First-principles data

formula & symmetry & case & method & remark & result \\
\hline
CMgN$_2$ & R$\bar{3}$m & under uniaxial strain of -3% in the [0001] direction, other dimensions fixed & GW (G0W0 from PBE) & - & calculated E$_g$ (direct) 6.471 eV \\
Au$_{10}$BaPd$_2$ & Fmmm & - & DFT (r2SCAN) & - & 400–700 nm absorption cross section per volume of a sphere in water in the small-particle limit 21 μm²/μm³; 700–1350 nm absorption cross section per volume of a sphere in water in the small-particle limit 5.5 μm²/μm³ \\
Cl$_8$MnTl$_6$ & Fm$\bar{3}$m & - & hybrid DFT (HSE06) & - & calculated E$_g$ 3.2 eV \\
HO$_4$RbS & P2$_1$/c & - & DFT (r2SCAN) & - & compression modulus 20 GPa \\
B4 MgSe & - & - & DFT (r2SCAN) & without LO-TO splitting & highest phonon wavenumber at q = 0 (without LO–TO splitting) 300 cm-1 \\
Nb$_{0.75}$Ta$_{1.25}$O$_5$ & C2/c & statistically disordered mixed crystal & DFT (r2SCAN) & - & energy of mixing 1.2 meV/atom; mixing enthalpy interaction parameter 0.017 eV per shared site; density 7.43 g cm⁻³; relative volume deviation from Vegard's law 0.0 % \\
alpha-ILiO$_3$ & - & at T = 300 K & DFT (r2SCAN) & - & ω at 50% κ$_{ph}$ accumulation (100 nm grains) 69 cm-1; ω at 90% κ$_{ph}$ accumulation (100 nm grains) 226 cm-1 \\
Ag$_2$Mg & Cmcm & - & DFT (r2SCAN) & - & E$_{form}$ -0.1 eV atom⁻¹ \\